Computed values

rev-vdW-DF2 predicts that Hf3ZrS6Se2 (space group C2/m) has a cell volume of 548.4 Å³ and a number of formula units Z of 2.